DFT results

Ga3AlP2Sb2 (Pm) by r2SCAN -> unit cell volume (8 atoms) 194.2 Å³
In2S2Se (Cc) by r2SCAN -> unit cell volume (Z = 4) 564.1 Å³, volume per atom 28.20 Å³
TiW (Fd-3m) by HSE06 -> unit cell volume 256.4 Å³, number of formula units Z 8, volume per atom 16.03 Å³
BaFe2O6Sr (P4/mmm) by r2SCAN -> unit cell volume 117.2 Å³, number of atoms in the cell 10
Al2CFeMnY (Pmmm) by r2SCAN (remark: doubtful: the cell isn't fully relaxed) -> unit cell volume (6 atoms) 84.01 Å³
Hg2MgSe4Zn (C2) by HSE06 -> unit cell volume 431.2 Å³, number of formula units Z 2
LiMn (Pm-3m) by PBE (remark: not the ground state) -> unit cell volume 29.48 Å³, number of formula units Z 1
HfSe2Te2Zr (P3m1) by rVV10 -> unit cell volume (6 atoms) 172.4 Å³, volume per atom 28.73 Å³
CuMoZn2 (P4/mmm) by r2SCAN -> unit cell volume 53.94 Å³, number of formula units Z 1, volume per atom 13.48 Å³
ErTl (Pm-3m) by r2SCAN -> unit cell volume 52.26 Å³, number of atoms in the cell 2
beta-InSe by optB88-vdW -> unit cell volume (8 atoms) 248.1 Å³, volume per atom 31.01 Å³
AlCu2Li (Fm-3m) by r2SCAN -> unit cell volume (Z = 4) 198.2 Å³
Cs8Na2Pb2(N3)S6 (P-1) by r2SCAN -> unit cell volume 1489 Å³, number of formula units Z 2
CdSe4SnTl2 (I-42m) by vdW-DF3-opt2 -> unit cell volume (16 atoms) 446.6 Å³, volume per atom 27.91 Å³
GeBrI (C2/m) by r2SCAN+rVV10 -> unit cell volume (Z = 4) 391.7 Å³
Ba2IrSr8 (C2/m) by r2SCAN -> unit cell volume (22 atoms) 1206 Å³
NiRhSr (Imma) by r2SCAN+rVV10 -> unit cell volume (12 atoms) 209.5 Å³
SbScSr (P4/nmm) by r2SCAN -> unit cell volume (Z = 2) 180.8 Å³
Ag2AuTi (P4/nmm) by r2SCAN -> unit cell volume (Z = 2) 136.8 Å³
As3PS2Te4 (Cm) by LDA -> unit cell volume (Z = 2) 472.4 Å³, volume per atom 23.62 Å³
Pt2Se8SnTa (Pm) by rVV10 -> unit cell volume 290.2 Å³, number of formula units Z 1, volume per atom 24.18 Å³
Mg2ZnO3 (Cmc21) by SevenNet-l3i5 (machine-learned potential) -> unit cell volume 295.5 Å³, number of atoms in the cell 24
half-Heusler FeNbSb by BLYP -> unit cell volume (Z = 4) 221.3 Å³, volume per atom 18.44 Å³
MgNiFe4O8 (F-43m) by PET-OMat-S (machine-learned potential) -> unit cell volume 572.8 Å³, number of atoms in the cell 56
Ag2LaPb2 (I4/mmm) by r2SCAN -> unit cell volume 265.5 Å³, number of formula units Z 2, volume per atom 26.55 Å³
KNiAsO4 (R-3) by r2SCAN -> unit cell volume (hexagonal axes) 614.9 Å³, number of atoms in the cell 42
AlCrH6 (R-3) by HSE12s -> unit cell volume (hexagonal axes) 205.0 Å³, number of formula units Z 3, volume per atom 8.541 Å³
CdIn2S4 (Fd-3m) by PBE -> unit cell volume (Z = 8) 1359 Å³, volume per atom 24.28 Å³
K4Tl3ScO8 (R-3m) by r2SCAN -> unit cell volume (hexagonal axes) 731.0 Å³, number of formula units Z 3, volume per atom 15.23 Å³
CuZnP2O7 (C2) by r2SCAN+U -> unit cell volume (Z = 2) 238.3 Å³
HfZr3Mn4Si4 (Pm) by r2SCAN -> unit cell volume 193.0 Å³, number of formula units Z 1
H2O6P2Zr (P-3m1) by HSE06+D3 -> unit cell volume 141.6 Å³, number of formula units Z 1